Task: estimate the HSE06 hybrid DFT result for TaRu$_2$Al in #225 (on the lattice of TaCo2Al).
Answer: lowest optical phonon at the zone centre (negative if imaginary) 221.8 cm⁻¹